First-principles data

Formula & Method & Cell volume V (4 atoms) [Å³] & Volume per atom [Å³] \\
\hline
fcc Zr & EAM (force field) & 93.06 & 23.26 \\